First-principles data

[GGA-PBEsol] GeSSe (P2/m): volume of the unit cell (Z = 2) = 134.6 Å³
[PET-OMat-S (machine-learned potential)] GeNi4S8 (F-43m): volume of the unit cell = 912.3 Å³, number of atoms in the cell = 52
[GFN1-xTB (tight binding)] Sn4PbGe5 (R3m): volume of the unit cell (hexagonal axes, 30 atoms) = 878.4 Å³, volume per atom = 29.28 Å³
[r2SCAN meta-GGA] BaNi3Se4 (P21/m): volume of the unit cell = 398.6 Å³, number of formula units Z = 2, volume per atom = 24.91 Å³
[r2SCAN meta-GGA] AlGaO12W2Y2 (P-3): volume of the unit cell = 201.5 Å³, number of formula units Z = 1, volume per atom = 11.20 Å³
[r2SCAN meta-GGA] GdLaRh2Sn4 (Amm2): volume of the unit cell = 389.0 Å³, number of formula units Z = 2, volume per atom = 24.31 Å³
[DFT-LDA] AlAs2Ga (Cm): volume of the unit cell = 356.2 Å³, number of atoms in the cell = 16, volume per atom = 22.26 Å³
[HSE06 hybrid DFT] KGa5SnP6 (P3m1): volume of the unit cell = 293.3 Å³, number of atoms in the cell = 13
[HSE06 hybrid DFT] FeIrTa5V (Pmm2): volume of the unit cell = 127.2 Å³, number of atoms in the cell = 8
[r2SCAN meta-GGA] Cs3Rb2AuSb2 (R-3m): volume of the unit cell (hexagonal axes) = 1044 Å³, number of atoms in the cell = 24
[r2SCAN meta-GGA] ZrSi3C2Ge2 (P3m1): volume of the unit cell (Z = 1) = 121.3 Å³, volume per atom = 15.16 Å³
[PET-OMat-S (machine-learned potential)] beryllium (Im-3m): volume of the unit cell (2 atoms) = 15.65 Å³
[r²SCAN+rVV10] AgSnTe2 (Pmmn): volume of the unit cell = 218.6 Å³, number of formula units Z = 2
[r2SCAN meta-GGA] AlTb3 (P63/mmc): volume of the unit cell = 214.1 Å³, number of formula units Z = 2
[revTPSS] Bi2Ga4O9 (Pbam): volume of the unit cell = 396.3 Å³, number of atoms in the cell = 30
[HSE06 hybrid DFT] A15 Ti3Hg (Pm-3n): volume of the unit cell = 138.0 Å³, number of formula units Z = 2
[r2SCAN meta-GGA] Al2O5Rb4 (P21/c): volume of the unit cell = 811.8 Å³, number of atoms in the cell = 44
[r²SCAN+rVV10] C4CuN3 (R-3c): volume of the unit cell (hexagonal axes, Z = 6) = 529.0 Å³, volume per atom = 11.02 Å³
[GGA-PBEsol] CN5NbW5 (Pm): volume of the unit cell (12 atoms) = 122.2 Å³, volume per atom = 10.18 Å³
[r2SCAN meta-GGA] AcCuS2 (P21/c): volume of the unit cell (Z = 4) = 366.2 Å³
[DFT-LDA] Ba2GeSe4 (P21/m): volume of the unit cell = 403.9 Å³, number of formula units Z = 2
[r2SCAN meta-GGA] Pa5Si3 (P63/mcm): volume of the unit cell (Z = 2) = 367.2 Å³, volume per atom = 22.95 Å³
[r²SCAN+rVV10] Ba6OS2Se3 (C2/m): volume of the unit cell = 773.0 Å³, number of formula units Z = 2, volume per atom = 32.21 Å³
[r²SCAN+D3(BJ)-ATM] InSbS3 (Pnma): volume of the unit cell = 475.8 Å³, number of formula units Z = 4, volume per atom = 23.79 Å³
[TM] Al3GaHf2 (R-3m): volume of the unit cell (hexagonal axes) = 299.3 Å³, number of formula units Z = 3
[r²SCAN+rVV10] CoGeH2Pa (P-6m2): volume of the unit cell = 229.0 Å³, number of formula units Z = 4
[PET-MAD-S 1.6 (machine-learned potential)] BaSi6N8O (Imm2): volume of the unit cell (32 atoms) = 381.2 Å³
[N12] Al4Ni3Pt (Pmmm): volume of the unit cell = 98.70 Å³, number of formula units Z = 1
[r²SCAN+rVV10] N2O2ThW (I41): volume of the unit cell = 326.2 Å³, number of formula units Z = 4
[vdW-DF2] perovskite terbium manganite: volume of the unit cell = 245.4 Å³, number of atoms in the cell = 20
[PET-OMat-S (machine-learned potential)] Rb2Si2Se5 (C2/c): volume of the unit cell = 2578 Å³, number of atoms in the cell = 72, volume per atom = 35.81 Å³
[PET-OMat-S (machine-learned potential)] hexagonal RuScSi: volume of the unit cell = 140.2 Å³, number of formula units Z = 3